According to r2SCAN, BeNbB (P6₃/mmc, hexagonal) has a cell volume (Z = 2) of 60.36 Å³ and a volume per atom of 10.06 Å³.

According to rev-vdW-DF2, YLiBr₄ (P2/m, monoclinic) has a cell volume (6 atoms) of 175.1 Å³ and a volume per atom of 29.19 Å³.

According to PBEsol, wolframite-type indium vanadate has a cell volume of 131.7 Å³ and a number of atoms in the cell of 12.

According to PBEsol, HgZn2Te3 (P3m1) has a cell volume (6 atoms) of 180.5 Å³ and a volume per atom of 30.08 Å³.

According to PET-OMat-S (machine-learned potential), Fe₆Pd (C2/m, monoclinic) has a cell volume (14 atoms) of 172.0 Å³.

According to PBEsol, PdNiRu₂Si₂ (P4/mmm, tetragonal) has a cell volume (Z = 1) of 75.54 Å³.

According to r2SCAN+SOC, Zn₃Rh₂Ba (P6/mmm, hexagonal) has a cell volume (6 atoms) of 113.1 Å³ and a volume per atom of 18.86 Å³.

According to r2SCAN, barium metaplumbate (Imma, orthorhombic) has a cell volume (Z = 4) of 317.0 Å³.

According to r2SCAN, TiY₂O₅ (Cmc2₁, orthorhombic) has a cell volume of 465.9 Å³ and a number of atoms in the cell of 32.

According to r2SCAN, AlFe₄GeSi₃ (P4mm, tetragonal) has a cell volume (9 atoms) of 102.6 Å³.

According to r2SCAN+rVV10, TaN2H2 (R3m) has a cell volume (hexagonal axes) of 131.1 Å³ and a number of formula units Z of 3.

According to r2SCAN+rVV10, SnGe (F4̄3m, cubic) has a cell volume (8 atoms) of 228.1 Å³.

At the PBEsol level, GaIn (P4/mmm, tetragonal) shows a cell volume (2 atoms) of 43.46 Å³.

At the r2SCAN level, Y3Cu4Si4 (Immm) shows a cell volume (22 atoms) of 368.1 Å³.

According to PET-OMat-S (machine-learned potential), HfCrC (P3m1) has a cell volume (3 atoms) of 38.95 Å³.

According to r2SCAN+U, UNa₂RbBr₆ (R3, rhombohedral) has a cell volume (hexagonal axes, Z = 3) of 1060 Å³ and a volume per atom of 35.32 Å³.

At the PET-OMat-S (machine-learned potential) level, RuPdSi4 (R-3m) shows a cell volume (hexagonal axes, 18 atoms) of 281.9 Å³.

At the HISS level, BiSr₂I (R3̄m, rhombohedral) shows a cell volume (hexagonal axes) of 495.7 Å³ and a number of formula units Z of 3.

According to r2SCAN, SnAu₄SiSb₂ (Imma, orthorhombic) has a cell volume of 692.9 Å³, a number of atoms in the cell of 32 and a volume per atom of 21.65 Å³.

At the PBE level, calcium carbonate (Pnma, orthorhombic) shows a cell volume (Z = 4) of 258.1 Å³.

According to SevenNet-l3i5 (machine-learned potential), Sn₈AuNi (C222, orthorhombic) has a cell volume of 495.9 Å³ and a number of formula units Z of 2.

At the WC level, NaCl-type strontium oxide shows a cell volume of 134.7 Å³ and a number of formula units Z of 4.

At the PBEsol level, PbCaZr2O6 (P4/mmm) shows a cell volume (10 atoms) of 139.6 Å³ and a volume per atom of 13.96 Å³.

At the GFN1-xTB (tight binding) level, SnGe₅ (Cm, monoclinic) shows a cell volume of 610.7 Å³, a number of atoms in the cell of 24 and a volume per atom of 25.45 Å³.

According to PBEsol, β-tin nitride has a cell volume (Z = 2) of 232.0 Å³.

According to MACE-MPA-0+D3(BJ) (machine-learned potential), metacinnabar (mercury sulfide) has a cell volume of 208.7 Å³ and a number of formula units Z of 4.

According to r2SCAN+U, ScMnCdHoO₆ (P4/nmm, tetragonal) has a cell volume (20 atoms) of 227.0 Å³.

At the PET-OMat-S (machine-learned potential) level, Fe₂YSrO₅ (P4/mmm, tetragonal) shows a cell volume (Z = 1) of 115.8 Å³.

According to AM05, GaAlBaO₄ (Cc, monoclinic) has a cell volume (28 atoms) of 428.1 Å³.

At the r2SCAN level, Lu3Hf2N5 (R-3m) shows a cell volume (hexagonal axes) of 373.5 Å³ and a number of atoms in the cell of 30.

According to MACE-MPA-0 (machine-learned potential), L12 PdNi₃ (Pm3̄m, cubic) has a cell volume of 48.50 Å³ and a number of atoms in the cell of 4.

At the PBEsol level, PtSn₂TiSe₈ (C2/m, monoclinic) shows a cell volume of 586.3 Å³ and a number of atoms in the cell of 24.